First-principles data

We ran DFT (r2SCAN) on AlTh2Si2 (No. 71) and found that its zz component of the Th electric-field-gradient tensor in its principal axis system is 15.9 ×10²¹ V/m², its Th-site field-gradient asymmetry parameter is 0.43, its Th quadrupolar coupling magnitude is 1199 MHz, its highest-frequency Th NQR line is 348 MHz, its zz component of the Al electric-field-gradient tensor in its principal axis system is -2.72 ×10²¹ V/m² and its Al-site field-gradient asymmetry parameter is 0.25.
When CoZrGe (No. 129) is calculated with DFT (r2SCAN), the zz component of the Zr electric-field-gradient tensor in its principal axis system is -1.89 ×10²¹ V/m², the Zr-site field-gradient asymmetry parameter is 0.00, the Zr quadrupolar coupling magnitude is 8.03 MHz, the highest-frequency Zr NQR line is 2.41 MHz, the zz component of the Co electric-field-gradient tensor in its principal axis system is -2.73 ×10²¹ V/m² and the Co-site field-gradient asymmetry parameter is 0.00.
When Sn5AsSe4 (No. 87) is calculated with r²SCAN+rVV10, the zz component of the As electric-field-gradient tensor in its principal axis system is 4.27 ×10²¹ V/m², the As-site field-gradient asymmetry parameter is 0.00, the As quadrupolar coupling magnitude is 32.1 MHz, the highest-frequency As NQR line is 16.1 MHz, the zz component of the Se electric-field-gradient tensor in its principal axis system is -1.28 ×10²¹ V/m² and the Se-site field-gradient asymmetry parameter is 0.83.
We ran DFT (r2SCAN) on Y2Pd2Zn15 (R-3m) and found that its zz component of the Y electric-field-gradient tensor in its principal axis system is -1.78 ×10²¹ V/m², its Y-site field-gradient asymmetry parameter is 0.00, its zz component of the Pd electric-field-gradient tensor in its principal axis system is 2.81 ×10²¹ V/m², its Pd-site field-gradient asymmetry parameter is 0.00, its Pd quadrupolar coupling magnitude is 44.9 MHz and its highest-frequency Pd NQR line is 13.5 MHz.
When Tl2PbMgO6 (R3) is calculated with DFT (r2SCAN), the zz component of the Pb electric-field-gradient tensor in its principal axis system is 5.09 ×10²¹ V/m², the Pb-site field-gradient asymmetry parameter is 0.00, the zz component of the Mg electric-field-gradient tensor in its principal axis system is 0.28 ×10²¹ V/m², the Mg-site field-gradient asymmetry parameter is 0.00, the Mg quadrupolar coupling magnitude is 1.34 MHz and the highest-frequency Mg NQR line is 0.402 MHz.
We ran r²SCAN+U on Cr2AlBa2F11 (No. 145) and found that its zz component of the Al electric-field-gradient tensor in its principal axis system is -0.41 ×10²¹ V/m², its Al-site field-gradient asymmetry parameter is 0.83, its Al quadrupolar coupling magnitude is 1.44 MHz and its highest-frequency Al NQR line is 0.392 MHz.
We ran r²SCAN+rVV10 on GaLiCs2As2 (No. 72) and found that its zz component of the As electric-field-gradient tensor in its principal axis system is -12.1 ×10²¹ V/m², its As-site field-gradient asymmetry parameter is 0.24, its As quadrupolar coupling magnitude is 91.3 MHz and its highest-frequency As NQR line is 46.1 MHz.
We ran r²SCAN+rVV10 on RhI2Br (No. 12) and found that its zz component of the Rh electric-field-gradient tensor in its principal axis system is 1.63 ×10²¹ V/m², its Rh-site field-gradient asymmetry parameter is 0.57, its zz component of the I electric-field-gradient tensor in its principal axis system is -66.3 ×10²¹ V/m², its I-site field-gradient asymmetry parameter is 0.25, its I quadrupolar coupling magnitude is 1102 MHz and its highest-frequency I NQR line is 327 MHz.
We ran DFT (r2SCAN) on AlPt2HfLa (No. 119) and found that its zz component of the Al electric-field-gradient tensor in its principal axis system is 0.89 ×10²¹ V/m², its Al-site field-gradient asymmetry parameter is 0.00, its Al quadrupolar coupling magnitude is 3.16 MHz and its highest-frequency Al NQR line is 0.947 MHz.
When Sr2Rh4Bi3Sb (P-4m2) is calculated with DFT (r2SCAN), the zz component of the Sr electric-field-gradient tensor in its principal axis system is -0.22 ×10²¹ V/m², the Sr-site field-gradient asymmetry parameter is 0.21, the Sr quadrupolar coupling magnitude is 1.65 MHz, the highest-frequency Sr NQR line is 0.274 MHz, the zz component of the Sb electric-field-gradient tensor in its principal axis system is -15.6 ×10²¹ V/m² and the Sb-site field-gradient asymmetry parameter is 0.00.
When RbGaH2P2O6 (No. 186) is calculated with DFT (r2SCAN), the zz component of the Rb electric-field-gradient tensor in its principal axis system is -1.44 ×10²¹ V/m², the Rb-site field-gradient asymmetry parameter is 0.00, the Rb quadrupolar coupling magnitude is 4.65 MHz, the highest-frequency Rb NQR line is 2.33 MHz, the zz component of the Ga electric-field-gradient tensor in its principal axis system is 1.46 ×10²¹ V/m² and the Ga-site field-gradient asymmetry parameter is 0.00.
We ran r²SCAN+rVV10 on Na2CaSnAs2 (Pmc21) and found that its zz component of the Ca electric-field-gradient tensor in its principal axis system is 2.53 ×10²¹ V/m², its Ca-site field-gradient asymmetry parameter is 0.23, its Ca quadrupolar coupling magnitude is 2.49 MHz, its highest-frequency Ca NQR line is 0.532 MHz, its zz component of the Sn electric-field-gradient tensor in its principal axis system is -14.1 ×10²¹ V/m² and its Sn-site field-gradient asymmetry parameter is 0.32.
We ran DFT (r2SCAN) on Cu3RhPu2 (No. 166) and found that its zz component of the Rh electric-field-gradient tensor in its principal axis system is -9.13 ×10²¹ V/m², its Rh-site field-gradient asymmetry parameter is 0.19, its zz component of the Cu electric-field-gradient tensor in its principal axis system is -4.21 ×10²¹ V/m², its Cu-site field-gradient asymmetry parameter is 0.23, its Cu quadrupolar coupling magnitude is 22.4 MHz and its highest-frequency Cu NQR line is 11.3 MHz.
We ran DFT (r2SCAN) on MgAgCs2F6 (No. 123) and found that its zz component of the Mg electric-field-gradient tensor in its principal axis system is -1.39 ×10²¹ V/m², its Mg-site field-gradient asymmetry parameter is 0.00, its Mg quadrupolar coupling magnitude is 6.67 MHz and its highest-frequency Mg NQR line is 2.00 MHz.
When CuPt4Pd2 (No. 12) is calculated with DFT (r2SCAN), the zz component of the Pd electric-field-gradient tensor in its principal axis system is 1.33 ×10²¹ V/m², the Pd quadrupolar coupling magnitude is 21.2 MHz, the highest-frequency Pd NQR line is 6.35 MHz, the zz component of the Cu electric-field-gradient tensor in its principal axis system is 0.77 ×10²¹ V/m² and the Cu-site field-gradient asymmetry parameter is 0.37.
When Au9PtPd2 (No. 123) is calculated with DFT (r2SCAN), the zz component of the Pd electric-field-gradient tensor in its principal axis system is 0.03 ×10²¹ V/m².